First-principles data

According to r²SCAN, CrNaCs$_{2}$H$_{6}$ (P$\bar{3}$m1) has a field gradient Vzz (Cs) of 8.17 ×10²¹ V/m², a field gradient's asymmetry (Cs) of 0.00, a quadrupole coupling size (Cs) of 0.678 MHz, a highest NQR line (Cs) of 0.145 MHz, a field gradient Vzz (Na) of -2.35 ×10²¹ V/m² and a field gradient's asymmetry (Na) of 0.00.
According to r²SCAN+rVV10, UBi$_{6}$S$_{12}$ (R$\bar{3}$) has a field gradient Vzz (Bi) of -8.04 ×10²¹ V/m², a field gradient's asymmetry (Bi) of 0.74, a quadrupole coupling size (Bi) of 82.0 MHz, a highest NQR line (Bi) of 13.0 MHz, a field gradient Vzz (U) of 9.99 ×10²¹ V/m² and a field gradient's asymmetry (U) of 0.00.
At the r²SCAN+rVV10 level, AgTl$_{4}$K$_{3}$Cl$_{8}$ (R$\bar{3}$m) shows a field gradient Vzz (K) of 0.68 ×10²¹ V/m², a field gradient's asymmetry (K) of 0.78, a quadrupole coupling size (K) of 0.996 MHz, a highest NQR line (K) of 0.545 MHz, a field gradient Vzz (Ag) of -0.049 ×10²¹ V/m² and a field gradient's asymmetry (Ag) of 0.51.
At the r²SCAN+U level, SrCaMnNbO6 (I-4m2, tetragonal) shows a field gradient Vzz (Sr) of 1.17 ×10²¹ V/m², a field gradient's asymmetry (Sr) of 0.00, a quadrupole coupling size (Sr) of 8.60 MHz, a highest NQR line (Sr) of 1.43 MHz, a field gradient Vzz (Ca) of 0.45 ×10²¹ V/m² and a field gradient's asymmetry (Ca) of 0.00.
According to r²SCAN+rVV10, RbHg2Se2I (Cmcm) has a field gradient Vzz (Rb) of -2.02 ×10²¹ V/m², a field gradient's asymmetry (Rb) of 0.55, a quadrupole coupling size (Rb) of 6.52 MHz, a highest NQR line (Rb) of 3.42 MHz, a field gradient Vzz (Se) of -39.3 ×10²¹ V/m² and a field gradient's asymmetry (Se) of 0.14.
According to r²SCAN, Pt$_{2}$Ni (I4/mmm) has a field gradient Vzz (Ni) of 4.36 ×10²¹ V/m², a field gradient's asymmetry (Ni) of 0.00, a quadrupole coupling size (Ni) of 17.1 MHz and a highest NQR line (Ni) of 8.54 MHz.
At the r²SCAN level, K7(P6O18)(NO3)·H2O (P1) shows a field gradient Vzz (N) of 0.30 ×10²¹ V/m², a field gradient's asymmetry (N) of 0.91, a quadrupole coupling size (N) of 0.151 MHz and a highest NQR line (N) of 0.147 MHz.
According to r²SCAN, AuPdZr$_{2}$ (P4/mmm) has a field gradient Vzz (Zr) of 2.15 ×10²¹ V/m², a quadrupole coupling size (Zr) of 9.16 MHz, a highest NQR line (Zr) of 2.71 MHz, a field gradient Vzz (Pd) of -1.36 ×10²¹ V/m² and a field gradient's asymmetry (Pd) of 0.00.